{"formula": "BiTeSe", "sg": "C2/m", "xc": "r2SCAN+SOC", "remark": "The undoped crystal's own electrons and holes change the coefficient by 10 μV/K or more up to 10¹⁹ per cm³ at 600 K and up to 10²⁰ at 900 K, and the second set's often at heavier doping and lower temperature too. Those values hang on the gap, and on giving electrons and holes the same relaxation time. r2SCAN usually makes a gap too narrow. HSE06 gives these bands a gap of 0.33 eV", "Seebeck coefficient at zero doping and T = 300 K [μV K⁻¹]": 96, "Seebeck coefficient at zero doping and T = 600 K [μV K⁻¹]": 34, "Seebeck coefficient at zero doping and T = 900 K [μV K⁻¹]": -4}
{"formula": "ZrRh4Zn2Ge", "sg": "P4/mmm", "xc": "r²SCAN", "real part of the dielectric function at 633 nm": 14, "Im(ε) at 633 nm": 21}